r²SCAN predicts that ordered TiSb<sub>0.5</sub>P<sub>0.5</sub> (space group P6<sub>3</sub>/mmc, #194) has a D<sub>calc</sub> of 5.725 g cm⁻³, a mean nearest-neighbour distance of 2.544 Å, an a-axis lattice constant of 3.640 Å, a lattice constant c of 12.56 Å and an average Ti-site bond length (3 nearest neighbors) of 2.453 Å.